DFT results

formula  symmetry  method  formation energy referenced to the P63/mmc phases of SrPdSb and SrPdAs [meV per atom]
Sr2Pd2SbAs  #12  r2SCAN+rVV10  6.801